rhombohedral K2RbScI6 in R3 by r2SCAN0 → unit cell volume (hexagonal axes, 30 atoms) 1409 Å³, volume per atom 46.95 Å³
Bi2B9S9 in P-3m1 by r2SCAN+rVV10 → unit cell volume 1382 Å³, number of formula units Z 4
orthorhombic PbPd2O3 in Cmmm by r2SCAN → unit cell volume 177.3 Å³, number of formula units Z 2
tetragonal KMn2AuP2 in I4mm by r2SCAN+rVV10 → unit cell volume (12 atoms) 259.1 Å³
tetragonal MnPtGe in P4_2/mmc by PBEsol → unit cell volume (Z = 2) 103.3 Å³
NaCdAlS3 in Cc by r2SCAN+rVV10 → unit cell volume (24 atoms) 565.4 Å³
orthorhombic CoRuIr4 in Cmc2_1 by r2SCAN → unit cell volume (24 atoms) 326.6 Å³, volume per atom 13.61 Å³
rhombohedral PdNi in R-3m by PBE → unit cell volume (hexagonal axes) 160.2 Å³, number of atoms in the cell 12
NiAs-type PtSn in P63/mmc by PET-OMat-S (machine-learned potential) → unit cell volume 83.21 Å³, number of formula units Z 2
tetragonal Ag2ZnGeS4 in I-42m by PBEsol → unit cell volume (16 atoms) 333.7 Å³
tetragonal Nb2MnRu in P4/mmm by r2SCAN → unit cell volume (Z = 1) 59.88 Å³
wurtz-stannite Cu2FeSiS4 by r2SCAN → unit cell volume (Z = 2) 286.1 Å³